When HfCo2Sc in Fm-3m, no. 225 is calculated with PBEsol+DMFT, the electronic heat capacity coefficient γ is 14.408 mJ/(mol K²).
We ran PBEsol+DMFT on CoIr2Sc3 in Cmmm, no. 65 and found that its electronic heat capacity coefficient γ is 8.526 mJ/(mol K²).
We ran PBEsol+DMFT on Fe2CrCSn in P4/mmm, no. 123 (biaxially strained by +2% in the (001) plane) and found that its electronic heat capacity coefficient γ is 68.35 mJ/(mol K²).
We ran PBEsol+DMFT on TiTa7 in P4/mmm and found that its electronic heat capacity coefficient γ is 30.912 mJ/(mol K²).
When CuCa2O3 (100) in Immm, no. 71 (6.5 Å thick film) is calculated with PBEsol+DMFT, the electronic heat capacity coefficient γ is 3.972 mJ/(mol K²).
We ran PBEsol+DMFT on NiScNS in P4/mmm, no. 123 and found that its electronic heat capacity coefficient γ is 5.152 mJ/(mol K²).
When Cr2Ti2C3N (11-20) in R-3m, no. 166 (4.4 Å thick film) is calculated with PBEsol+DMFT, the electronic heat capacity coefficient γ is 18.848 mJ/(mol K²).
We ran PBEsol+DMFT on A15 PbV3 and found that its electronic heat capacity coefficient γ is 19.156 mJ/(mol K²).
We ran PBEsol+DMFT on MoPO5 in C2/c (at 6 GPa) and found that its electronic heat capacity coefficient γ is 28.196 mJ/(mol K²).
We ran PBEsol+DMFT on the (001) surface of NiSeS in P213 (8.5 Å film) and found that its electronic heat capacity coefficient γ is 10.017 mJ/(mol K²).
When Cr6AgSe8 in R-3 is calculated with PBEsol+DMFT, the electronic heat capacity coefficient γ is 43.42 mJ/(mol K²).
We ran PBEsol+DMFT on AlNi4Lu in F-43m, no. 216 and found that its electronic heat capacity coefficient γ is 14.910 mJ/(mol K²).
We ran PBEsol+DMFT on NbVCN in C2/m, no. 12 and found that its electronic heat capacity coefficient γ is 4.476 mJ/(mol K²).
When Fe2NiZnN in P4/mmm is calculated with PBEsol+DMFT, the electronic heat capacity coefficient γ is 87.60 mJ/(mol K²).
We ran PBEsol+DMFT on TiHfN in P4/nmm, no. 129 and found that its electronic heat capacity coefficient γ is 3.876 mJ/(mol K²).
We ran PBEsol+DMFT on In8Co in P-62m, no. 189 and found that its electronic heat capacity coefficient γ is 10.035 mJ/(mol K²).